* Ta<sub>3</sub>Nb<sub>2</sub>Pt in Cmmm, orthorhombic: r2SCAN meta-GGA volume per atom 17.4 Å³ per atom
* La<sub>4</sub>Zn<sub>2</sub>O in Pbam, orthorhombic: r2SCAN meta-GGA volume per atom 27.6 Å³ per atom
* Co<sub>3</sub>Ni in R-3m, rhombohedral, -1.5% isotropic strain within the (0001) plane: MEAM (force field) volume per atom 10.8 Å³ per atom
* Li<sub>3</sub>Ta<sub>8</sub>Co<sub>8</sub>Ga<sub>3</sub>Sn<sub>5</sub> in R3m, rhombohedral: r2SCAN meta-GGA volume per atom 15.2 Å³ per atom